Computed values

Task: estimate the r2SCAN result for Na2InBi [Cmcm].
Answer: volume of the unit cell 468.4 Å³ and number of atoms in the cell 16

Task: estimate the PBEsol result for CoPt₃Ni₄Si₈ [No. 8].
Answer: unit cell volume (Z = 2) 414.0 Å³ and volume per atom 12.94 Å³

Q: What does MACE-MPA-0 (machine-learned potential) give for orthorhombic RbH₂PO₄ [No. 43]?
A: The unit-cell volume (64 atoms) is 888.1 Å³.

Q: What does HSE06 give for NbW₂Mo₃ [No. 38]?
A: The unit cell volume (12 atoms) is 190.7 Å³.

Task: estimate the SevenNet-0 (machine-learned potential) result for Ir₃NiSi₄ [No. 6].
Answer: unit cell volume 110.9 Å³ and number of formula units Z 1

Task: estimate the SevenNet-l3i5 (machine-learned potential) result for BaPbTi₂O₆ [No. 8].
Answer: unit-cell volume (20 atoms) 266.2 Å³

Q: What does r2SCAN give for CaThSi2 [C2/c]?
A: The volume of the unit cell is 767.4 Å³ and the number of formula units Z is 8.

Q: What does r²SCAN+rVV10 give for CaMnBr₅Cl [No. 1]?
A: The cell volume is 232.8 Å³ and the number of formula units Z is 1.

Q: What does r²SCAN+rVV10 give for Na₄BeC₁₂H₄(BH₄) [No. 156]?
A: The cell volume is 253.2 Å³, the number of formula units Z is 1 and the volume per atom is 9.740 Å³.

Q: What does LDA give for BaSrHf₂O₆ [No. 38]?
A: The unit cell volume is 275.3 Å³ and the number of formula units Z is 2.

Task: estimate the r²SCAN+rVV10 result for BaP2 [P21/c].
Answer: unit cell volume 479.2 Å³ and number of formula units Z 6

Q: What does PET-OMat-S (machine-learned potential) give for L10 NiCu?
A: The unit-cell volume (2 atoms) is 22.37 Å³.

Q: What does r²SCAN+D3(BJ) give for W₄S₃Se₄Te [No. 8]?
A: The conventional cell volume is 486.3 Å³, the number of formula units Z is 2 and the volume per atom is 20.26 Å³.

Q: What does PBEsol give for X2-Y₂SiO₅?
A: The unit-cell volume (64 atoms) is 847.6 Å³.

Q: What does r²SCAN+D4 give for AgBiSeCl2 [Cmcm]?
A: The unit-cell volume is 505.0 Å³ and the number of atoms in the cell is 20.

Task: estimate the r²SCAN+U result for YCoW₂O₈ [No. 2].
Answer: unit cell volume 279.6 Å³ and number of formula units Z 2

Task: estimate the r²SCAN+rVV10 result for C₈H₁₂Cl₂N₂O₂ [No. 2].
Answer: volume of the unit cell 494.0 Å³ and number of formula units Z 2

Q: What does r2SCAN give for ZnSnSb₂ [No. 122]?
A: The unit-cell volume (Z = 4) is 504.6 Å³.

Q: What does PBEsol give for CaC2-type BaO₂?
A: The cell volume V is 96.14 Å³, the number of formula units Z is 2 and the volume per atom is 16.02 Å³.

Task: estimate the LDA result for GeSe₂ [No. 164].
Answer: cell volume V (3 atoms) 63.57 Å³

Task: estimate the r²SCAN+D3(BJ) result for SnZrF₆ [No. 148].
Answer: volume of the conventional unit cell (hexagonal axes) 512.9 Å³ and number of atoms in the cell 24

Q: What does r2SCAN give for CaCuGa [No. 62]?
A: The volume of the conventional unit cell is 232.0 Å³ and the number of atoms in the cell is 12.

Task: estimate the PBEsol result for Zr₄PbCdC₂ [No. 187].
Answer: unit-cell volume 144.2 Å³ and number of formula units Z 1

Q: What does r²SCAN+rVV10 give for Tl₂PuCl₆ [No. 12]?
A: The unit cell volume (18 atoms) is 523.3 Å³.